Sc2Re2BC2 [P1] / SevenNet-0 (machine-learned potential) / lowest zone-center optical phonon frequency (negative if imaginary) 63.59 cm⁻¹
Sc5Co4Pd [P4/mmm] / PBEsol / lowest zone-center optical phonon frequency (negative if imaginary) 57.43 cm⁻¹
ordered In0.75Al0.25Sb0.25P0.25As0.5 [Cm] / LDA / lowest zone-center optical phonon frequency (negative if imaginary) 35.82 cm⁻¹
NiPt [R-3m], +2.25% biaxial strain in the (10-10) plane / EAM (force field) / lowest zone-center optical phonon frequency (negative if imaginary) 96.58 cm⁻¹
Na2Pd3O4 [Immm], +1% uniaxial strain along [001] / HSE06 / lowest zone-center optical phonon frequency (negative if imaginary) 73.21 cm⁻¹
ZrSi2 (zirconium disilicide) [Cmcm], -2% biaxial strain in the (001) plane / r2SCAN / lowest zone-center optical phonon frequency (negative if imaginary) 159.3 cm⁻¹
CsZnScF6 [P312] / r2SCAN / lowest zone-center optical phonon frequency (negative if imaginary) 58.89 cm⁻¹ / mean high-frequency relative permittivity 2.049 / orientationally averaged refractive index in the long-wavelength limit 1.431 / refractive index difference ne − no -0.033
CSi3 [P-6m2], +0.75% biaxial strain in the (0001) plane / MEAM (force field) / lowest zone-center optical phonon frequency (negative if imaginary) 64.33 cm⁻¹
ordered PbSe0.8Te0.2 [C2/m], +0.75% uniaxial strain along [001] / PBEsol / lowest zone-center optical phonon frequency (negative if imaginary) 37.13 cm⁻¹
Ba2AgSb [R3m] / PET-OMat-S (machine-learned potential) / lowest zone-center optical phonon frequency (negative if imaginary) 44.43 cm⁻¹
Ga2Al3N3P2 [R3m] / SevenNet-0 (machine-learned potential) / lowest zone-center optical phonon frequency (negative if imaginary) 48.18 cm⁻¹
InGaAl2P2Sb2 [P2], +2.4% biaxial strain in the (001) plane / r2SCAN / lowest zone-center optical phonon frequency (negative if imaginary) 62.98 cm⁻¹
YAg5 [F-43m] / BLYP / lowest zone-center optical phonon frequency (negative if imaginary) 27.60 cm⁻¹
Ga2AsSb [P3m1] / GAM / lowest zone-center optical phonon frequency (negative if imaginary) 44.47 cm⁻¹
TiCu2Ir [Fm-3m] / HSE06 / lowest zone-center optical phonon frequency (negative if imaginary) 117.5 cm⁻¹
Nb5Al3 [Cmmm] / r2SCAN / lowest zone-center optical phonon frequency (negative if imaginary) 146.2 cm⁻¹